compound	space group	case	method	remark	result
SiN glass (atomic ratio Si:N = 42.9:57.1)	-	tantalum-for-silicon substitution (TaSi), arithmetic mean over sites	HSE06 hybrid DFT	this method failed its lab check in oxides; a learned potential made the glass	trap level Et − Ev (+1/0) 2.50 eV; trap depth Ec − Et (+1/0) 1.71 eV; trap level Et − Ev (0/-1) 2.35 eV; trap depth Ec − Et (0/-1) 1.86 eV; trap level Et − Ev (+1/-1) 2.43 eV; trap depth Ec − Et (+1/-1) 1.78 eV
monoclinic Nb2OF8	#13	hydrogen in an interstitial position (H_i)	r2SCAN+rVV10 with HSE06 band edges	-	trap level Et − Ev (+1/0) 4.20 eV; trap depth Ec − Et (+1/0) 2.18 eV
Cu6Hg3As4S12	R3	Hg vacancy	HSE06 hybrid DFT	-	trap level Et − Ev (0/-1) 0.04 eV; trap depth Ec − Et (0/-1) 1.21 eV; trap level Et − Ev (-1/-2) 0.16 eV; trap depth Ec − Et (-1/-2) 1.09 eV
amorphous InGaZnO4	-	Re on Ga's site, mean over sites	HSE06 hybrid DFT	this method failed its lab check; a learned potential made the glass	trap level Et − Ev (+3/+2) 1.77 eV; trap depth Ec − Et (+3/+2) 0.92 eV; trap level Et − Ev (+2/+1) 2.52 eV; trap depth Ec − Et (+2/+1) 0.17 eV; trap level Et − Ev (+2/0) 2.77 eV; trap depth Ec − Et (+2/0) -0.10 eV